First-principles data

Task: estimate the HSE result for Sc2In2AlN5 in R3m.
Answer: computed electronic band gap 3.0 eV

Task: estimate the HSE result for MgW3N6 in R3m.
Answer: computed electronic band gap 2.0 eV

Q: What does HSE give for PbInS2Br in P21/m?
A: The computed electronic band gap is 2.3 eV.

Task: estimate the HSE result for manganese hexafluorotitanate in Fm-3m.
Answer: computed electronic band gap 4.0 eV